Simulation summary

Formula & Space group & measured & Theory & Remark & Result \\
\hline
Ba2Ti5O9 & Pmm2 & - & r2SCAN+U & - & distance to the convex hull 40 meV atom⁻¹; calculated density 5.49 g cm⁻³ \\
Sr₃B₆O₁₁F₂ & #4 & - & r²SCAN & signs depend on the cell's orientation & second-order nonlinear coefficient d22 1.11 pm/V; second-order nonlinear coefficient d16 -0.75 pm/V; second-order nonlinear coefficient d14 -0.52 pm/V; second-order nonlinear coefficient d23 -0.34 pm/V \\
tetragonal TlSe & - & formation enthalpy = -61 kJ/mol (α, 298.15 K, electrochemical cell) & B3LYP & - & formation energy from the elements -0.3 eV/atom \\
MgPt₅Au₂ & #139 & - & r²SCAN & - & volume-normalized absorption cross section of a small nanosphere in water (400–700 nm) 13 μm²/μm³; volume-normalized absorption cross section of a small nanosphere in water (700–1350 nm) 2.9 μm²/μm³ \\